Computed values

* rhombohedral Pd$_{2}$Eu$_{3}$ (R-3, no. 148), 151Eu Mössbauer spectrum: r2SCAN meta-GGA average isomer shift relative to EuF$_{3}$ -5.1 mm/s